{"formula": "tetragonal copper molybdenum selenide Cu2MoSe4", "sg": "P-42m, tetragonal", "case": "Sm atom occupying a Cu lattice site", "xc": "r2SCAN+rVV10 with HSE06 band edges", "remark": "further charges may be stable", "number of unpaired spins in the +2 charge state (4f electrons not counted)": 0.00, "number of unpaired spins in the +1 charge state (4f electrons not counted)": 1, "number of unpaired spins in the 0 charge state (4f electrons not counted)": 0.00}
{"formula": "RbDyS2", "sg": "R-3m", "case": "rubidium-on-dysprosium antisite defect (Rb_Dy)", "xc": "r2SCAN+rVV10 with HSE06 band edges", "remark": "further charges may be stable", "number of unpaired spins in the -1 charge state (4f electrons not counted)": 1, "number of unpaired spins in the -2 charge state (4f electrons not counted)": 0.00}